Computed values

| Crystal | Symmetry | Functional | Remark | Result |
|---|---|---|---|---|
| CoFe₂ScC | P4/mmm | r2SCAN+rVV10 | - | total spin moment 5.02 μB per formula unit |
| Cu₆Li₇O₁₂ | P-1 | r2SCAN | - | total magnetic moment 1.0 μB/formula unit |
| SnMnAgCuSe₄ | I-4 | r2SCAN | another spin order may be lower | magnetic moment 5.00 μB per formula unit |
| AlZnNi₆ | Fm-3m | r2SCAN | - | M_tot 2.33 μB per formula unit |
| PtVS₄ | C2/m | optB88-vdW | another spin order may be lower | net moment 1.11 μB/formula unit |
| Al₂Gd₂CaLi₄N₆ | C2/m | r2SCAN | the magnetic order is undecided | magnetic moment 0.00 μB/formula unit |
| KCuCl3 | Pnma | r2SCAN+U | - | magnetic moment 0.00 μB per formula unit |
| WZrBa₂O₆ | Fm-3m | r2SCAN | - | total spin moment 0.00 μB per formula unit |
| Mo₁₅HoC₈ | P1 | r2SCAN | 4f moments left out | net moment per formula unit 0.00 μB |
| Mn₃ZnO₆ | R3 | r2SCAN+U | - | net magnetic moment 0.00 μB/formula unit |
| MnMo₃Si₈ | C2/m | r2SCAN | - | net magnetic moment 0.00 μB/formula unit |
| LaZnGe2 | Cmcm | r2SCAN | - | net magnetisation per formula unit 0.00 Bohr magnetons |
| Co₃HoB₂ | P6/mmm | OFR2 | doubtful: the cells may be in different spin or electronic states, so their differences needn't come from the stated change; other calculations of this phase find no net moment | net moment per formula unit 4.24 μB |
| Mo5As4 | I4/m | r2SCAN+rVV10 | - | net magnetisation per formula unit 0.00 Bohr magnetons |
| Sn₂ZnCrO₆ | R3 | HSE06 | another spin order may be lower | M_tot 3.66 μB per formula unit |
| CrK₂O₂ | P-3m1 | PBEsol+U | another spin order may be lower | total magnetic moment 3.00 μB/formula unit |
| chalcopyrite silver aluminum telluride | - | r2SCAN | - | M_tot 0.00 μB per formula unit |
| Sc6ZrSn | P4/mmm | r2SCAN | - | net magnetic moment 0.00 μB per formula unit |
| CsCdI3 | Pnma | r2SCAN+rVV10 | - | magnetic moment per formula unit 0.00 μB |
| LuRu3B2 | P6/mmm | PBE | - | magnetic moment 0.00 μB/formula unit |
| RuAlO4 | P21/c | PBEsol | other calculations of this phase find no net moment | net magnetic moment 0.68 μB per formula unit |
| Ti3N | R-3c | r2SCAN+rVV10 | - | magnetic moment 0.00 μB/formula unit |
| Th₂SiH₂S | P-6m2 | r2SCAN | - | net magnetisation per formula unit 0.00 Bohr magnetons |
| Td-tungsten ditelluride | - | r2SCAN+rVV10 | - | magnetic moment per formula unit 0.00 μB |